Calculated properties

formula	space group	theory	electron-phonon coupling λ in r2SCAN
molybdenum borocarbide	Cmcm, orthorhombic	linear response in r2SCAN	0.98